We ran r2SCAN+D4 on AcCuOS in Cmme and found that its cell volume is 309.1 Å³ and its number of formula units Z is 4. We ran r2SCAN meta-GGA on Y8Sn5Bi in I-4 and found that its cell volume is 807.5 Å³ and its number of formula units Z is 2. When Ca5V3O13 in P-1 is calculated with r2SCAN+U, the unit cell volume is 572.0 Å³ and the number of atoms in the cell is 42. We ran HSE06 hybrid DFT on CaCdPH in P63mc and found that its cell volume is 153.4 Å³ and its number of atoms in the cell is 8. We ran HSEsol on Al2MoW4 in R-3m and found that its volume of the unit cell (hexagonal axes) is 321.7 Å³ and its number of atoms in the cell is 21. We ran HSE06 hybrid DFT on Sr2Au3Ga in Pmm2 and found that its unit cell volume (Z = 1) is 154.0 Å³. We ran r2SCAN meta-GGA on TiVMn2 in P4/mmm and found that its unit cell volume is 53.72 Å³ and its number of formula units Z is 1. When GaAl(BO3)2 in R-3 is calculated with r2SCAN meta-GGA, the volume of the unit cell (hexagonal axes) is 246.9 Å³ and the number of formula units Z is 3. When Li3PdGa2Al3 in P-62m is calculated with DFT (PBEsol), the unit-cell volume (9 atoms) is 136.4 Å³ and the volume per atom is 15.15 Å³. We ran PBE+U on Sr3MgV2O9 in P-3m1 and found that its volume of the conventional unit cell is 180.8 Å³ and its number of atoms in the cell is 15. We ran GFN1-xTB (tight binding) on PbSi7 in Cm and found that its volume of the unit cell is 384.4 Å³ and its number of formula units Z is 2. We ran PET-OMat-S (machine-learned potential) on Pt3Cd3Ga2 in Pmm2 and found that its cell volume (8 atoms) is 144.5 Å³. When Au6AlSi in P-1 is calculated with r2SCAN meta-GGA, the unit cell volume (Z = 2) is 285.0 Å³. When Cs2MgSiS4 in Fddd is calculated with HSE06 hybrid DFT, the volume of the conventional unit cell (Z = 8) is 2097 Å³ and the volume per atom is 32.76 Å³. When orthorhombic platinum monosilicide in Pnma is calculated with MACE-MPA-0 (machine-learned potential), the cell volume V is 121.4 Å³, the number of atoms in the cell is 8 and the volume per atom is 15.18 Å³. When NaTl4Te2I in I4/mcm is calculated with r2SCAN+rVV10, the volume of the unit cell is 1045 Å³ and the number of formula units Z is 4. We ran r2SCAN meta-GGA on antiperovskite Sm3SnN and found that its unit cell volume (Z = 1) is 118.6 Å³. When V2RuNi2Si4 in P3m1 is calculated with DFT-LDA, the unit-cell volume is 122.9 Å³ and the number of formula units Z is 1. We ran r2SCAN meta-GGA on B2 WMo and found that its cell volume is 31.64 Å³ and its number of formula units Z is 1. We ran r2SCAN+D3(BJ) on HfTiS2Se2 in P2/m and found that its cell volume V is 133.4 Å³, its number of formula units Z is 1 and its volume per atom is 22.24 Å³. We ran DFT-LDA on Hf2TiGeO8 in Cmmm and found that its volume of the conventional unit cell (24 atoms) is 262.5 Å³. When KAsSe2 in Cc is calculated with r2SCAN meta-GGA, the volume of the conventional unit cell (16 atoms) is 518.2 Å³. We ran r2SCAN+rVV10 on In7As5S3 in Cm and found that its unit cell volume (Z = 2) is 820.5 Å³. When MgCuZn2 in I4/mmm is calculated with r2SCAN meta-GGA, the volume of the conventional unit cell is 114.9 Å³ and the number of formula units Z is 2. When ordered Ge0.5Si0.5C in P-4m2 is calculated with PET-OMAD-S (machine-learned potential), the cell volume V is 44.36 Å³ and the number of atoms in the cell is 4. When ScPbIO6 in P312 is calculated with r2SCAN meta-GGA, the cell volume V (Z = 1) is 132.0 Å³. When magnesium hexafluorostannate (MgSnF6) in Fm-3m is calculated with DFT (PBEsol), the unit-cell volume (Z = 4) is 495.0 Å³. When GeAsSe in Pnna is calculated with rev-vdW-DF2, the unit cell volume (Z = 8) is 619.6 Å³ and the volume per atom is 25.82 Å³. When Ta3Hg in P4/nmm is calculated with r2SCAN meta-GGA, the conventional cell volume (Z = 2) is 150.4 Å³. When Ni5Zn2Sn in I4/mmm is calculated with r2SCAN meta-GGA, the unit cell volume (16 atoms) is 193.0 Å³. We ran HSE06 hybrid DFT on calcium fluorotitanate (CaTiF6) in R-3 and found that its cell volume V (hexagonal axes) is 421.9 Å³ and its number of atoms in the cell is 24. We ran r2SCAN+SOC on SnCd2Hg2Se5 in I-4m2 and found that its conventional cell volume is 614.0 Å³, its number of atoms in the cell is 20 and its volume per atom is 30.70 Å³.